First-principles data

At the DFT (r2SCAN) level, a neutral vacant germanium site in orthorhombic perovskite ZnGeO$_3$ (germanium chemical potential at its upper limit) shows a change in total magnetic moment of 0.0 μB.

At the r2SCAN+rVV10 level, Cu (100) with a MoP$_2$ (010) overlayer, lattice match 4 shows a W$_{sep}$ of 2.10 J m⁻², a minimum interfacial distance of 2.14 Å and a work function of MoP$_2$ minus that of Cu of 0.427 eV.

According to DFT (r2SCAN), MnPd$_5$ (space group Cmmm) has a calculated density of 10.92 g cm⁻³, an average nearest-neighbor distance ⟨d$_{NN}$⟩ of 2.745 Å, a unit cell dimension a of 3.888 Å, a b-axis lattice constant of 11.78 Å, a cell length c of 3.899 Å and an average Mn-site bond length (12 nearest neighbors) of 2.751 Å.

At the r2SCAN+rVV10 level, Ga$_2$RuO$_7$ (space group P2$_1$/c) shows a maximum magnetic moment on an individual atom of 0.92 μB, a spontaneous magnetization of 0.00 T and an energy of the lowest non-ferromagnetic order relative to the ferromagnetic state of -95 meV per magnetic atom.

At the HSE06 + SOC level, electron transport in ilmenite LiNbO$_3$ shows a S (300 K, doping 1e+18 cm⁻³) of -794 uV/K, a S (300 K, doping 1e+19 cm⁻³) of -595 uV/K, a S (300 K, doping 1e+20 cm⁻³) of -397 uV/K and a S (300 K, doping 1e+21 cm⁻³) of -199 uV/K.

According to G0W0@r2SCAN, Zn$_2$Si$_2$As$_3$P (space group C2) has a G₀W₀ conduction-band complexity factor of 2.3, a G₀W₀ conduction-band effective mass in the light-mass direction of 0.31 mₑ, a G0W0 electron effective mass along the heaviest direction of 0.48 mₑ, an assured G₀W₀ conduction-band complexity factor of 1.3 and an assured electron DOS mass m$_{de}$ from one-shot GW of 0.45 mₑ.

According to DFT (r2SCAN), the Mössbauer signal from 119Sn nuclei in Ba$_6$Sn$_2$N (space group P2$_1$/c) has an isomeric shift of Sn referred to CaSnO$_3$ or SnO$_2$ of 1.92 mm/s, a ΔE$_Q$(Sn) of 0.33 mm/s, a V$_{zz}$ at the Sn nucleus of -3.48 ×10²¹ V/m² and a Sn quadrupolar asymmetry parameter η$_Q$ of 0.95.

At the r2SCAN+rVV10 level, the (010) surface of Sc4GeSi2Te (space group Cmcm) shows a surface formation energy of 0.27 J m⁻².

At the r2SCAN+rVV10 level, alpha-BeCl2 (space group Ibam) shows a 1D u$_{rms}$(Be) at 298 K of 0.157 Å and a 1D u$_{rms}$(Cl) at 298 K of 0.168 Å.

At the DFT (r2SCAN) level, the (22-3) surface of Li5MoO5 (space group C2/m) shows a workfunction of 3.14 eV.

At the DFT (r2SCAN) level, Ce$_3$Pb$_3$Sn$_4$ (space group Cmmm) shows a density of electronic states at ε$_F$ of 0.56 per eV per atom.

According to DFT (r2SCAN), Ti$_4$MoAu$_3$ (space group P4/mmm) has a logarithmic volume derivative of the magnetic moment of 1.37 and a hydrostatic bulk modulus of 151 GPa.